Tl2MgNp3O12 in C2/m, monoclinic was studied in r²SCAN, where its total magnetic moment equals 1.00 μB per formula unit.